Computed values

## BeICl (P4₂/nmc), temperature: 300, bands: hse06, carriers: holes, doping: 19
strained cells' levels (r2SCAN, without spin-orbit coupling) results
hole deformation potential: 2.6 eV

## NaSbTe2 (R-3m), temperature: 600, carriers: holes, doping: 19
DFT-PBEsol results
hole deformation potential: 2.2 eV
clamped-ion permittivity ε∞ used for AMSET transport calculations: 16.3
DC dielectric constant specified in the AMSET settings: 50.1
effective polar optical phonon energy ħω_po: 20 meV
longitudinal elastic modulus (AMSET input): 55 GPa